monoclinic AlGa5Te6 (space group Cm, no. 8)
functional: r2SCAN+rVV10
conventional cell volume: 733.4 Å³
number of atoms in the cell: 24

cubic ZrCu4Cd (space group F-43m, no. 216)
functional: HSE06
conventional cell volume: 351.0 Å³
number of formula units Z: 4

monoclinic MgCuO2 (space group Cm, no. 8)
functional: PBE
conventional cell volume (32 atoms): 384.8 Å³
volume per atom: 12.02 Å³

tetragonal Al3NAs2 (space group I-4m2, no. 119)
functional: SevenNet-l3i5 (machine-learned potential)
remark: doubtful: it relaxed to a cell whose proportions differ from the given one's by over 8%
conventional cell volume: 218.9 Å³
number of atoms in the cell: 12